DFT results

When monoclinic RbAgPS₃ [C2/m] is calculated with r2SCAN+rVV10, the principal EFG component V_zz at the Rb site is -1.48 ×10²¹ V/m², the electric field gradient asymmetry η at the rubidium nucleus is 0.73, the magnitude of the Rb quadrupole coupling constant is 4.76 MHz, the highest NQR transition frequency for Rb is 2.58 MHz, the principal EFG component V_zz at the Ag site is -22.1 ×10²¹ V/m² and the electric field gradient asymmetry η at the silver nucleus is 0.16. When orthorhombic LaYZnAl [Imm2] is calculated with PBEsol, the average volume per atom is 24.3 A^3/atom. We ran r2SCAN on monoclinic ScAgZn₁₁ [C2/m] and found that its Sc 3d partial density of states at the Fermi level per eV per Sc atom is 0.96, its Ag 4d partial density of states at the Fermi level per eV per Ag atom is 0.038 and its Zn 3d partial density of states at the Fermi level per eV per Zn atom is 0.006. We ran r2SCAN+rVV10 on monoclinic TaAl₂F₈ [C2/m] and found that its density is 3.727 g/cm^3, its avg. NN distance r_NN is 1.734 Å, its b-axis lattice constant is 4.848 Å, its lattice parameter c is 5.750 Å, its interaxial angle β in the conventional cell is 91.91 ° and its average Al-site bond length (4 nearest neighbors) is 1.701 Å. We ran r2SCAN+rVV10 on monoclinic BaAcAlS₄ [P2₁/m] and found that its average electron effective mass is 0.70 m0. We ran r2SCAN on the 119Sn Mössbauer spectrum of orthorhombic CoSnSb [Pmn2₁] and found that its δ(Sn) relative to CaSnO₃ or SnO₂ is 2.19 mm/s, its Mössbauer quadrupole splitting of tin is 1.72 mm/s and its principal EFG component V_zz at the Sn site is -20.6 ×10²¹ V/m². We ran r2SCAN on trigonal Ga₂Al₂N₃As [P3m1] ((0001) in-plane biaxial strain of +2%) and found that its computed VBM–CBM gap is 0.00 eV. We ran r2SCAN+rVV10 on Al₂₆.₄Zr₉.₁Si₂.₃O₆₂.₃ glass (remark: a learned potential made the glass) and found that its harmonic phonon specific heat at 100 K is 0.202 kJ/(kg K), its harmonic phonon specific heat at 150 K is 0.343 kJ/(kg K), its harmonic phonon specific heat at 200 K is 0.465 kJ/(kg K), its harmonic phonon specific heat at 250 K is 0.564 kJ/(kg K), its harmonic phonon specific heat at 300 K is 0.641 kJ/(kg K) and its harmonic phonon specific heat at 400 K is 0.745 kJ/(kg K). When rhombohedral Ni₃Zn₂ [R-3m] is calculated with r2SCAN, the resistivity × MFP, worst axis is 8.36 ×10⁻¹⁶ Ω m². We ran r2SCAN on Al in place of Si at the interface of NiSi2(111) on Si(111), type B (0.49×10¹⁴ per cm²) (remark: an idealized interface; this method failed its lab check) and found that its segregation energy relative to bulk silicon is -1.56 eV and its bulk-to-interface segregation energy ΔE_seg (NiSi₂ bulk reference) is 0.44 eV. We ran r2SCAN on tetragonal NbNi₁₂Ga₃ [P4/mmm] and found that its 4p-projected electron count per Ga site in the occupied bands is 2.5 and its E_F-referenced center of mass of the occupied Ga 4p partial DOS is -4.32 eV. When zinc-blende GaN [F-43m] (ε_[110] = +0.8%, uniaxial) is calculated with HSE06, the computed lowest direct bandgap is 2.998 eV, the hole effective mass (harmonic mean over directions) is 0.406 m0, the strain-induced change in total energy is 0.661 meV/atom and the uniaxial stress σ (positive in tension) is 2.380 GPa. When unstrained GaN (zincblende, F-43m) is measured, the band gap is 3.28 eV (0 K). When unstrained GaN (zincblende, wurtzite) is measured, the hole mass is 0.6 m_e (300 K). When Sb substituting for Ge (site 6 of 7) in Ge7S2Se2Te3 [Cm] (1 in 28) is calculated with r2SCAN, the unit-cell parameter a is 7.792 Å, the b-axis lattice constant is 4.037 Å, the lattice parameter c is 22.82 Å, the mean distance between the dopant and its 6 nearest neighbours is 3.073 Å and the ΔV/V (per-atom volumes) is 1.055 %. When Hf2TiS6 [P-3m1] is calculated with DD-r2SCANH+SOC, the computed lowest direct bandgap is 1.239 eV. We ran r2SCAN+U on monoclinic Ni₂GeF₈ [C2/m] and found that its avg. Bader vol. (Ni) is 9.0 Å³, its avg. Bader vol. (Ge) is 5.4 Å³ and its avg. Bader vol. (F) is 12.4 Å³. We ran r2SCAN on tetragonal La₂Ni₃RuGe₄ [P-4m2] and found that its average interband dielectric loss factor ε″ over the 800–2500 nm band is 36. When tetragonal EuPd₂As₂ [I4/mmm] is calculated with r2SCAN, the plasma energy ħω_p is 3.87 eV, the r.m.s. Fermi speed is 4.83 ×10⁵ m/s, the ρλ is 16.4 ×10⁻¹⁶ Ω m², the min. plasma freq. is 3.61 eV, the ħω_p (max) is 4.34 eV and the figure of merit ρλ along the optimal transport axis is 13.4 ×10⁻¹⁶ Ω m². We ran HSE06 on a hydrogen interstitial defect in tetragonal B₂CS [I-42d] and found that its (−1/+1) transition level above the valence band is 1.46 eV and its (−1/+1) transition level below the conduction band is 0.76 eV. We ran r2SCAN on cubic Ti₂FeRu [Fm-3m] and found that its formation energy per atom is -0.51 eV per atom. When the (001) surface of monoclinic KSbS₂ [C2/c] (S termination above KSb, from the bulk band edges) is calculated with HSE06, the surface ionisation energy is 5.10 eV. We ran r2SCAN on cubic Mg₆ZrO₈ [Fm-3m] and found that its ratio of bulk to shear moduli (K/G) is 1.40, its longitudinal wave speed c_L is 8.33 km/s, its transverse sound velocity is 5.04 km/s, its mean sound velocity v_m is 5.57 km/s, its Θ_D is 757 K and its κ_ph,min is 2.1 W/m·K. When 2H-NbSe₂ is calculated with r2SCAN+rVV10, the direction-averaged coefficient of linear thermal expansion (CLTE) at 300 K is 8.4 ×10⁻⁶ K⁻¹, the average linear CTE (300–1000 K) is 7.8 ×10⁻⁶ K⁻¹, the fully quasi-harmonic thermal expansion coefficient at 300 K is 8.9 ×10⁻⁶ K⁻¹, the electronic thermal expansion coefficient α_el is -0.7 ×10⁻⁶ K⁻¹, the Gruneisen constant at 300 K is 0.46 and the thermal pressure slope α_V·K_T at 300 K is 0.82 MPa/K. When hexagonal Y₃CuGeS₇ [P6₃] is calculated with r2SCAN, the r.m.s. amplitude of thermal vibration of S along the c-axis at T = 298 K is 0.095 Å and the root mean square atomic displacement (S, ⊥ c, 298 K) is 0.087 Å. We ran rVV10 on Mo2BC [Cmcm] and found that its unit-cell parameter a is 3.125 Å, its b-axis lattice constant is 17.600 Å and its lattice parameter c is 3.090 Å. We ran r2SCAN on tetragonal Sr₂Ir₄Ga₃Sn [P-4m2] and found that its elastic modulus c11 is 167 GPa, its elastic modulus c12 is 79.6 GPa, its elastic modulus c13 is 104 GPa, its elastic modulus c33 is 171 GPa, its elastic modulus c44 is 41.1 GPa and its elastic modulus c66 is 44.1 GPa. When monoclinic Tl₃PuF₇ [Cm] is calculated with r2SCAN, the computed VBM–CBM gap is 1.63 eV. When hexagonal ZrRhIn [P-62m] is calculated with r2SCAN, the formation energy per atom is -0.72 eV per atom. When La8Bi5Te [I-4] is calculated with r2SCAN, the computed VBM–CBM gap is 0.00 eV. We ran HSE06 on Cu2GeSeS2 [Imm2] (temperature: 300) and found that its κ_L along c at 300 K (HSE06, phonon BTE) is 2.96 W/m·K. We ran PBEsol on rhombohedral KNbO3 [R3m] and found that its lowest zone-centre optic mode frequency (negative when imaginary) is 176.8 1/cm, its ⟨ε_∞⟩ is 5.521, its n_avg (long-wavelength limit, mean over directions) is 2.350 and its birefringence Δn (n_e − n_o) is -0.091. As measured, KNbO3 (Amm2) has an electronic permittivity of 4.5 (single crystal, at 1060 nm, square of refractive index at 1.06 um) and a refractive index of 2.33 (at 633 nm). As measured, KNbO3 (orthorhombic, Amm2) has a size of the birefringence of 0.1789 (single crystal, at 532 nm). We ran r2SCAN + spin-orbit coupling on free carriers (electrons) in trigonal AgSb(PO₄)₂ [P-3] and found that its thermoelectric power at 900 K and a carrier density of 1e+18 cm⁻³ is -559 uV/K, its thermoelectric power at 900 K and a carrier density of 1e+19 cm⁻³ is -362 uV/K, its thermoelectric power at 900 K and a carrier density of 1e+20 cm⁻³ is -176 uV/K and its thermoelectric power at 900 K and a carrier density of 1e+21 cm⁻³ is -39 uV/K. When lead-zinc melilite (Pb₂ZnSi₂O₇) is calculated with mBJ, the computed mBJ band gap indirectness (E_dir − E_g) is 0.00 eV.